DFT results

[r2SCAN+D3(BJ)] Al2Mg2CaN4 (space group Cm): mean high-frequency relative permittivity = 4.772, long-wavelength refractive index n∞ averaged over polarisation directions = 2.185
[r2SCAN] UAm2N4 (space group Pbam): U 6d orbital occupancy per atom = 1.9, mean energy of the filled uranium 6d states measured from the Fermi level = -3.61 eV, U 5f orbital occupancy per atom = 2.6, mean energy of the filled uranium 5f states measured from the Fermi level = -2.02 eV, Am 6d orbital occupancy per atom = 1.4, mean energy of the filled americium 6d states measured from the Fermi level = -3.09 eV
[r2SCAN] BaNiCuAs2 (space group I-4m2): L* value = 61, a* value = 9, b* coordinate in CIELAB colour space = 3, C* = 9
[r2SCAN] CuAu2PS4 (space group P1): vibrational free energy at 50 K = 38 meV per atom, vibrational free energy at 100 K = 33 meV per atom, vibrational free energy at 200 K = 12 meV per atom, vibrational free energy at 298 K = -19 meV per atom, vibrational free energy at 600 K = -154 meV per atom, vibrational free energy at 1000 K = -391 meV per atom